DFT results

DFT-r2SCAN predicts that Zn5Ga [P-62m] has a Zn 3d PDOS at EF (states/eV/Zn atom) of 0.007, a Ga 4s PDOS at EF (states/eV/Ga atom) of 0.098 and a Ga 4p PDOS at EF (states/eV/Ga atom) of 0.26.
DFT-r2SCAN predicts that YFeGa5 [P4/mmm] has a Bader partial charge averaged over Y sites of 1.50 e, a Bader partial charge averaged over Fe sites of -0.22 e and a Bader partial charge averaged over Ga sites of -0.26 e.
PBEsol+DMFT gives intermetallic Fe7Ni3 [C2/m, no. 12] a largest screened d-shell local moment in the paramagnetic phase of 1.613 μ_B, a largest unscreened (instantaneous) d-shell local moment of 2.288 μ_B and a quasiparticle mass enhancement factor m*/mb of 3.386.
DFT-r2SCAN gives intermetallic SrCuIn6 [P4/mmm, no. 123] an imaginary part of the interband dielectric function at 3 eV of 13 and an imaginary part of the interband dielectric function at 5 eV of 3.0.
r2SCAN+rVV10 predicts that BaGeO(TeO3)2 [C2] has an atomic volume of 14 Å^3/atom.
r2SCAN+rVV10 predicts that Si-Al-O-N glass (cation ratio Si:Al = 66:34, N/(N+O) = 0.6) (remark: a learned potential made the glass) has an average Al Born effective charge Z* of 2.79 e, an average N Born effective charge Z* of -2.32 e, an average O Born effective charge Z* of -1.98 e and an average Si Born effective charge Z* of 3.20 e.
DFT-r2SCAN predicts that wollastonite-type CaGeO3 has a vibrational Helmholtz energy A_vib at 50 K of 69 meV per atom, a vibrational Helmholtz energy A_vib at 100 K of 67 meV per atom, a vibrational Helmholtz energy A_vib at 200 K of 58 meV per atom, a vibrational Helmholtz energy A_vib at 298 K of 41 meV per atom, a vibrational Helmholtz energy A_vib at 600 K of -47 meV per atom and a vibrational Helmholtz energy A_vib at 1000 K of -217 meV per atom.
r2SCAN+rVV10 with HSE06 band edges gives O on Bi's site in Ca4Bi2O [I4/mmm] a ZPL (h⁺ capture at q = 0) of 1.06 eV and a Franck–Condon shift for hole capture at charge 0 of 0.87 eV.